Computed values

cesium iron bromide CsFeBr₄ [No. 88]; r2SCAN+rVV10; unit-cell volume (Z = 4): 912.7 Å³
NaFe₄Sb₁₂ skutterudite; r²SCAN; volume of the unit cell: 783.7 Å³; number of atoms in the cell: 34